Calculated properties

WC gives hexagonal WSi2 (P6222) a cell volume of 120.7 Å³ and a number of atoms in the cell of 9.

EAM (force field) gives C15 ZrCo2 (Fd-3m) a cell volume (Z = 8) of 333.0 Å³.